PBEsol+DMFT gives V4Pt (space group R-3m) an electronic heat capacity coefficient γ of 14.590 mJ/(mol K²). DFT-r2SCAN predicts that rhombohedral Pd4Pt2Ag (space group R-3m, #166) has an energy above hull of 22 meV/atom, a cohesive energy of 4.41 eV/atom, a states at Fermi level of 1.32 per eV per atom, an unenhanced Sommerfeld coefficient of 21.70 mJ/(mol K²), a density of 14.33 g/cm³ and a formation energy with spin-orbit coupling of -0.033 eV/atom. r2SCAN+rVV10 gives monoclinic Pd4SnTe5 (space group C2/m, #12) an energy above hull of 100 meV/atom, a cohesive energy of 3.68 eV/atom, a states at Fermi level of 0.44 per eV per atom, an unenhanced Sommerfeld coefficient of 10.4 mJ/(mol K²), a density of 7.89 g/cm³ and a formation energy with spin-orbit coupling of -0.301 eV/atom. DFT-r2SCAN gives monoclinic AgCu3F9 (space group P21/m, #11) an energy above hull of 9 meV/atom, a cohesive energy of 3.39 eV/atom, a states at Fermi level of 0.17 per eV per atom, an unenhanced Sommerfeld coefficient of 5.3 mJ/(mol K²) and a density of 4.99 g/cm³. DFT-r2SCAN predicts that tetragonal Fe2PtAl (space group P4/mmm, #123) has an energy above hull of 85 meV/atom, a cohesive energy of 5.12 eV/atom, a states at Fermi level of 0.55 per eV per atom, an unenhanced Sommerfeld coefficient of 5.16 mJ/(mol K²), a density of 10.45 g/cm³ and a formation energy with spin-orbit coupling of -0.464 eV/atom. PBEsol+DMFT predicts that tetragonal BaYNi2Si2 (space group P4mm, #99) has an electronic heat capacity coefficient γ of 8.298 mJ/(mol K²). DFT-r2SCAN gives hexagonal Ho2Ni12As7 (space group P-6, #174) an energy above hull of 0.0 meV/atom, a states at Fermi level of 0.52 per eV per atom, an unenhanced Sommerfeld coefficient of 25.6 mJ/(mol K²) and a density of 9.15 g/cm³. DFT-r2SCAN predicts that ScMo2Fe9 (space group R-3m) has an energy above hull of 127 meV/atom, a cohesive energy of 4.69 eV/atom, a states at Fermi level of 0.63 per eV per atom, an unenhanced Sommerfeld coefficient of 17.8 mJ/(mol K²) and a density of 7.73 g/cm³. PBEsol+DMFT predicts that trigonal Ti3VC2P2 (space group P-3m1, #164) (+2.4% [0001] uniaxial strain) has an electronic heat capacity coefficient γ of 11.856 mJ/(mol K²). PET-OMAD-S (machine-learned potential) predicts that hexagonal ordered Hf0.5Ti0.5B2 (space group P6/mmm, #191) has a lowest optical phonon at the zone centre (negative if imaginary) of 217.9 cm⁻¹, a mean linear thermal expansion coefficient at 300 K of 6.354 10⁻⁶/K, a thermal expansion coefficient across the c axis at 300 K of 3.906 10⁻⁶/K, a thermal expansion coefficient along the c axis at 300 K of 11.25 10⁻⁶/K, a mean Grüneisen parameter at 300 K of 1.478 and a heat capacity at constant pressure at 300 K of 47.52 J/(mol K). DFT-r2SCAN predicts that tetragonal YMg2Pt2 (space group I4/mmm, #139) has an energy above hull of 53 meV/atom, a cohesive energy of 4.71 eV/atom, a states at Fermi level of 0.45 per eV per atom, an unenhanced Sommerfeld coefficient of 5.35 mJ/(mol K²), a density of 8.84 g/cm³ and a formation energy with spin-orbit coupling of -0.905 eV/atom. DFT-r2SCAN predicts that VCoNi2 (space group Amm2) has an energy above hull of 23 meV/atom, a cohesive energy of 4.83 eV/atom, a states at Fermi level of 0.68 per eV per atom, an unenhanced Sommerfeld coefficient of 6.36 mJ/(mol K²) and a density of 8.66 g/cm³.